Ca<sub>3</sub>Ag<sub>3</sub>SbP<sub>2</sub> [P-62m, No. 189]; DFT-LDA; unit cell volume: 360.6 Å³; number of atoms in the cell: 18; volume per atom: 20.03 Å³
VMo<sub>3</sub>Au<sub>2</sub> [P1, No. 1]; r2SCAN meta-GGA; unit cell volume (6 atoms): 94.53 Å³
NaBaAgVSe<sub>4</sub> [I-4, No. 82]; PET-OMat-S (machine-learned potential); unit cell volume: 451.0 Å³; number of atoms in the cell: 16
B1 CaTe; r2SCAN meta-GGA; unit-cell volume (Z = 4): 260.9 Å³; volume per atom: 32.62 Å³
CsHg<sub>2</sub>Br<sub>5</sub> [Pmmn, No. 59]; r2SCAN+rVV10; cell volume V (16 atoms): 548.5 Å³; volume per atom: 34.28 Å³
hollandite-type BaRu<sub>6</sub>O<sub>12</sub>; r2SCAN meta-GGA; volume of the unit cell: 923.4 Å³; number of formula units Z: 4
TaW<sub>6</sub>Nb [P4/mmm, No. 123]; PET-OMat-S (machine-learned potential); unit-cell volume: 132.7 Å³; number of formula units Z: 1
AlB2-type TiB<sub>2</sub>; DFT (PBEsol); volume of the unit cell: 25.11 Å³; number of atoms in the cell: 3
WMo<sub>2</sub>N<sub>3</sub> [Cmc2<sub>1</sub>, No. 36]; DFT (PBEsol); cell volume V: 236.6 Å³; number of formula units Z: 4; volume per atom: 9.856 Å³
PbHg<sub>3</sub>Te<sub>4</sub> [P-43m, No. 215]; DFT (PBEsol); cell volume: 299.7 Å³; number of atoms in the cell: 8
VTaO<sub>4</sub> [I-4m2, No. 119]; DFT (PBEsol); unit cell volume: 144.9 Å³; number of atoms in the cell: 12
HgTl<sub>2</sub>PbBr<sub>4</sub> [C2/m, No. 12]; DFT (PBEsol); unit cell volume (Z = 2): 516.0 Å³